First-principles data

[DFT (r2SCAN)] Rb2ZnH4 (Pnma, orthorhombic): hole Fröhlich coupling constant = 6.28, effective longitudinal optical phonon frequency = 49 meV
[DFT (r2SCAN)] YScO3 (P63cm): hole Fröhlich coupling constant = 3.52, stabilisation energy of the hole polaron = 281 meV, effective longitudinal optical phonon frequency = 76 meV
[r²SCAN+rVV10 and r²SCAN] Sn2SeS3 (Pm): hole Fröhlich coupling constant = 1.28, stabilisation energy of the hole polaron = 44 meV, effective mass of the hole polaron = 1.0 m0, effective longitudinal optical phonon frequency = 34 meV
[DFT (r2SCAN)] GaAl4P5 (Imm2): hole Fröhlich coupling constant = 0.372, stabilisation energy of the hole polaron = 22 meV, effective longitudinal optical phonon frequency = 58 meV